Simulation summary

rhombohedral zirconium disulfide [R3̄m] by r²SCAN+D3(BJ) -> Hill-averaged shear modulus GH 19.93 GPa, aggregate Young's modulus Y (VRH) 50.79 GPa, elastic stiffness coefficient c11 140.4 GPa, elastic stiffness coefficient c12 28.69 GPa, elastic stiffness coefficient c13 10.34 GPa
orthorhombic Ni₅CoPd₃Pt intermetallic [Pmm2] by EAM (force field) -> Hill-averaged shear modulus GH 53.91 GPa, aggregate Young's modulus Y (VRH) 146.3 GPa, Poisson's ratio (Hill) 0.357, polycrystalline longitudinal sound velocity 4.604 km s⁻¹, vt (polycrystal) 2.171 km s⁻¹, Debye temperature from elastic constants 312.7 K
cubic BaCaAgBi intermetallic [F4̄3m] by MACE-MPA-0 (machine-learned potential) -> Hill-averaged shear modulus GH 9.57 GPa, aggregate Young's modulus Y (VRH) 25.38 GPa, elastic stiffness coefficient c11 45.61 GPa, elastic stiffness coefficient c12 13.74 GPa, elastic stiffness coefficient c44 6.71 GPa, Poisson's ratio (Hill) 0.326
orthorhombic ZrPt₂ intermetallic [Immm] by PET-MAD-S 1.6 (machine-learned potential) -> Hill-averaged shear modulus GH 50.48 GPa, aggregate Young's modulus Y (VRH) 137.1 GPa, Poisson's ratio (Hill) 0.358